First-principles data

compound  symmetry  theory  result
CdHg2ZnS4  Ama2, no. 40  PBEsol  conventional cell volume 756.5 Å³; number of formula units Z 4
Na2FeOsO6  P21/c  r2SCAN+U  conventional cell volume 217.0 Å³; number of atoms in the cell 20; volume per atom 10.85 Å³